Calculated properties

formula  symmetry  functional  result
ZnBeSe2  P-4m2, no. 115  DFT-r2SCAN  cell volume 79.52 Å³; number of formula units Z 1
Na2BaSrSb2  P-4m2  DFT-HSE06  cell volume 235.0 Å³; number of atoms in the cell 6
NaAgSe  Cmme, no. 67  DFT-PBEsol  cell volume 320.4 Å³; number of formula units Z 4
HfTi2MoN4  P-3m1, no. 164  DFT-r2SCAN  cell volume 83.31 Å³; number of atoms in the cell 8
WRuCoAl9  R3, no. 146  PET-OMat-S (machine-learned potential)  cell volume (hexagonal axes) 529.9 Å³; number of formula units Z 3
YAu2GaAl  P4/nmm, no. 129  SevenNet-l3i5 (machine-learned potential)  cell volume (Z = 2) 200.3 Å³; volume per atom 20.03 Å³
Hg3SeTe2  Cc, no. 9  PET-MAD-S 1.6 (machine-learned potential)  cell volume 805.1 Å³; number of formula units Z 4
hexagonal-diamond Ge  P63/mmc  PET-OMAD-S (machine-learned potential)  cell volume 91.07 Å³; number of atoms in the cell 4
SnO2 (stannic oxide)  P-3m1, no. 164  PBE+D3  cell volume (3 atoms) 41.90 Å³
MoIr3  P63/mmc  r2SCAN-L  cell volume (8 atoms) 117.4 Å³
orthorhombic LaScO3  Pnma  DFT-r2SCAN  cell volume 267.8 Å³; number of formula units Z 4; volume per atom 13.39 Å³
WCo  Pmma, no. 51  DFT-PBEsol  cell volume 50.78 Å³; number of formula units Z 2
Hf2TiS4Se2  C2/m, no. 12  HSE06+D3  cell volume (Z = 2) 407.6 Å³
AuCu2Zn  I4/mmm, no. 139  optB88-vdW  cell volume (8 atoms) 112.8 Å³; volume per atom 14.11 Å³
Ni3AuN  Pm-3m  DFT-r2SCAN  cell volume (5 atoms) 54.90 Å³; volume per atom 10.98 Å³
ω-tantalum metal  P6/mmm, no. 191  DFT-PBE  cell volume (3 atoms) 55.80 Å³